r²SCAN gives hexagonal TiCo6P4 (No. 187) a Curie temperature of 197 K, a molecular-field ordering temperature of 292 K, an asymptotic Curie temperature of 292 K and a width of the magnon spectrum of 356 meV.

r²SCAN predicts that SrAg3Co4O12 (Im-3) has a Curie temperature of 419 K, a molecular-field ordering temperature of 539 K, an asymptotic Curie temperature of 539 K and a width of the magnon spectrum of 306 meV.

r²SCAN predicts that monoclinic Ag5Bi2F12 (No. 12) has a Curie temperature of 9.4 K, a molecular-field ordering temperature of 21 K, an asymptotic Curie temperature of 21 K and a width of the magnon spectrum of 18 meV.

r²SCAN gives B-phase VO2 a Curie temperature of 378 K, a molecular-field ordering temperature of 560 K, an asymptotic Curie temperature of 525 K and a width of the magnon spectrum of 561 meV. Measurements on VO2 (rutile, P42/mnm) find a Curie-Weiss temperature of -720 K (magnetic susceptibility).

r²SCAN gives orthorhombic Ti2Co2Ni (No. 63) a Curie temperature of 617 K, a molecular-field ordering temperature of 1150 K, an asymptotic Curie temperature of 915 K and a width of the magnon spectrum of 918 meV.

r²SCAN gives monoclinic La2CrVS6 (No. 14) a Curie temperature of 78 K, a molecular-field ordering temperature of 108 K, an asymptotic Curie temperature of 101 K, a width of the magnon spectrum of 43 meV, a spin-wave stiffness coefficient of 89 meV Å² and a micromagnetic exchange stiffness of 0.86 pJ/m.

r²SCAN+U+rVV10 gives tetragonal KAgCoBr4 (No. 82) a Curie temperature of 0.83 K, a molecular-field ordering temperature of 1.5 K, an asymptotic Curie temperature of 1.5 K, a width of the magnon spectrum of 0.92 meV, a spin-wave stiffness coefficient of 0.93 meV Å² and a micromagnetic exchange stiffness of 0.00 pJ/m.

r²SCAN+rVV10 predicts that C26H24CoN2O12 (P-1) has a Curie temperature of 0.12 K, a molecular-field ordering temperature of 0.30 K, an asymptotic Curie temperature of 0.30 K and a width of the magnon spectrum of 0.10 meV.

r²SCAN predicts that Ba3Rh2RuO9 (R3m) has a Curie temperature of 15 K, a molecular-field ordering temperature of 20 K, an asymptotic Curie temperature of 20 K, a width of the magnon spectrum of 9.2 meV, a spin-wave stiffness coefficient of 34 meV Å² and a micromagnetic exchange stiffness of 0.13 pJ/m.

r²SCAN+U predicts that triclinic SrFe2(P2O7)2 (No. 2) has a Curie temperature of 33 K, a molecular-field ordering temperature of 48 K, an asymptotic Curie temperature of -58 K and a width of the magnon spectrum of 5.5 meV.